Calculated properties

We ran HSE06+SOC on orthorhombic HgCd2SeS2 in #36 and found that its undoped electrical conductivity over relaxation time at 900 K is 0.0014 ×10¹⁸ per Ω m s.

When orthorhombic Sb3AsS6 in #26 is calculated with HSE06+SOC, the intrinsic electrical conductivity in the a direction divided by the relaxation time at 900 K is 0.0034 ×10¹⁸ per Ω m s, the undoped conductivity σ along lattice vector b divided by scattering time τ at 900 K is 0.00058 ×10¹⁸ per Ω m s and the σcc/τ at zero doping and T = 900 K is 0.00039 ×10¹⁸ per Ω m s.

When hexagonal BaCuP in #194 is calculated with HSE06+SOC, the undoped electrical conductivity over relaxation time at 300 K is 1.9 ×10¹⁸ per Ω m s, the undoped electrical conductivity over relaxation time at 600 K is 5.0 ×10¹⁸ per Ω m s and the undoped electrical conductivity over relaxation time at 900 K is 8.8 ×10¹⁸ per Ω m s.

When Ba2Ca2BiPO in I4mm is calculated with HSE06+SOC, the undoped electrical conductivity over relaxation time at 300 K is 0.00098 ×10¹⁸ per Ω m s, the undoped electrical conductivity over relaxation time at 600 K is 0.094 ×10¹⁸ per Ω m s and the undoped electrical conductivity over relaxation time at 900 K is 0.53 ×10¹⁸ per Ω m s.

We ran r2SCAN+SOC on orthorhombic Sr3SnSe4 in #25 (remark: The undoped crystal's own electrons and holes change the coefficient by 10 μV/K or more up to 10¹⁸ per cm³ at 900 K, and the second set's often at heavier doping and lower temperature too. Those values hang on the gap, and on giving electrons and holes the same relaxation time. r2SCAN usually makes a gap too narrow. HSE06 gives these bands a gap of 0.98 eV) and found that its intrinsic electrical conductivity in the a direction divided by the relaxation time at 600 K is 0.0026 ×10¹⁸ per Ω m s, its intrinsic electrical conductivity in the a direction divided by the relaxation time at 900 K is 0.063 ×10¹⁸ per Ω m s, its σcc/τ at zero doping and T = 600 K is 0.0028 ×10¹⁸ per Ω m s and its σcc/τ at zero doping and T = 900 K is 0.063 ×10¹⁸ per Ω m s.

When rhombohedral Li2Si in #166 is calculated with HSE06+SOC, the undoped electrical conductivity over relaxation time at 300 K is 390 ×10¹⁸ per Ω m s, the undoped electrical conductivity over relaxation time at 600 K is 390 ×10¹⁸ per Ω m s and the undoped electrical conductivity over relaxation time at 900 K is 390 ×10¹⁸ per Ω m s.

We ran r2SCAN+SOC on monoclinic RbSc5Te8 in #12 (remark: The undoped crystal's own electrons and holes change the coefficient by 10 μV/K or more up to 10¹⁹ per cm³ at 600 K and up to 10¹⁹ at 900 K, and the second set's often at heavier doping and lower temperature too. Those values hang on the gap, and on giving electrons and holes the same relaxation time. r2SCAN usually makes a gap too narrow. HSE06 gives these bands a gap of 0.71 eV) and found that its undoped conductivity-to-relaxation-time ratio in the third most conductive principal direction at 300 K is 0.00072 ×10¹⁸ per Ω m s, its undoped conductivity-to-relaxation-time ratio in the third most conductive principal direction at 600 K is 0.065 ×10¹⁸ per Ω m s and its undoped conductivity-to-relaxation-time ratio in the third most conductive principal direction at 900 K is 0.36 ×10¹⁸ per Ω m s.

We ran HSE06 hybrid DFT on β′-As2Te3 in P21/m and found that its undoped conductivity-to-relaxation-time ratio in the third most conductive principal direction at 300 K is 1.6e-05 ×10¹⁸ per Ω m s, its undoped conductivity-to-relaxation-time ratio in the third most conductive principal direction at 600 K is 0.020 ×10¹⁸ per Ω m s and its undoped conductivity-to-relaxation-time ratio in the third most conductive principal direction at 900 K is 0.28 ×10¹⁸ per Ω m s.

When CuPtGaO4 in Imma is calculated with r2SCAN+SOC (remark: The undoped crystal's own electrons and holes change the coefficient by 10 μV/K or more up to 10¹⁹ per cm³ at 600 K and up to 10²⁰ at 900 K, and the second set's often at heavier doping and lower temperature too. Those values, of which some even have their sign reversed, hang on the gap, and on giving electrons and holes the same relaxation time. r2SCAN usually makes a gap too narrow. HSE06 gives these bands a gap of 1.43 eV; The holes are so heavy that they may hop rather than move in bands, which the calculation assumes), the undoped electrical conductivity over relaxation time at 300 K is 0.00031 ×10¹⁸ per Ω m s, the undoped electrical conductivity over relaxation time at 600 K is 0.10 ×10¹⁸ per Ω m s and the undoped electrical conductivity over relaxation time at 900 K is 0.92 ×10¹⁸ per Ω m s.

When tetragonal Ca4Bi2O in #139 is calculated with r2SCAN+SOC (remark: The undoped crystal's own electrons and holes change the coefficient by 10 μV/K or more up to 10¹⁸ per cm³ at 900 K, and the second set's often at heavier doping and lower temperature too. Those values hang on the gap, and on giving electrons and holes the same relaxation time. r2SCAN usually makes a gap too narrow. HSE06 gives these bands a gap of 0.87 eV), the intrinsic electrical conductivity in the a direction divided by the relaxation time at 300 K is 4e-06 ×10¹⁸ per Ω m s, the intrinsic electrical conductivity in the a direction divided by the relaxation time at 600 K is 0.0066 ×10¹⁸ per Ω m s, the intrinsic electrical conductivity in the a direction divided by the relaxation time at 900 K is 0.10 ×10¹⁸ per Ω m s, the σcc/τ at zero doping and T = 300 K is 1.3e-06 ×10¹⁸ per Ω m s, the σcc/τ at zero doping and T = 600 K is 0.0026 ×10¹⁸ per Ω m s and the σcc/τ at zero doping and T = 900 K is 0.042 ×10¹⁸ per Ω m s.

When ullmannite-type IrSbSe is calculated with HSE06+SOC, the undoped electrical conductivity over relaxation time at 900 K is 0.00029 ×10¹⁸ per Ω m s.

When monoclinic InGa3N4 in #8 is calculated with r2SCAN+SOC, the intrinsic electrical conductivity in the most conductive direction divided by the relaxation time at 900 K is 0.0013 ×10¹⁸ per Ω m s, the undoped σ/τ along the second-best conducting axis at 900 K is 0.0013 ×10¹⁸ per Ω m s and the undoped conductivity-to-relaxation-time ratio in the third most conductive principal direction at 900 K is 0.0012 ×10¹⁸ per Ω m s.